With r2SCAN, we obtain for the $\mathrm{In_{Mg}}$ defect (13-fold site) in trigonal Ga$_2$PtMg$_6$ (P31m, #157) (1 in every 36 substituted) a near-Fermi-level density of states (DOS, window half-width ≈ 0.4 eV) of 0.337 states/eV per atom.
With r2SCAN, we obtain for monoclinic Pd$_2$TiHf (P2$_1$/m, #11) a crystallographic density D$_x$ of 10.9 g/cc.
Calculations on rhombohedral Sb$_2$TeSe$_2$ (R3m, #160) with r2SCAN shifted to the HSE06 gap + spin-orbit coupling yield a long-wavelength refractive index of 5.48, an ion-clamped dielectric constant of 30.0, a RI at 589 nm of 5.19, a Δn (long-wavelength limit) of 0.740, a Δn at 589 nm of 1.434 and an E$_{onset}$ (direct absorption, α = 1/μm) of 0.40 eV.
With r2SCAN, we obtain for a neutral Ti vacancy in TiAs (P63/mmc) (Ti-rich) an energy of formation with atoms fixed at their unrelaxed positions of 2.50 eV and a net magnetic moment change Δμ of 0.0 μ_B.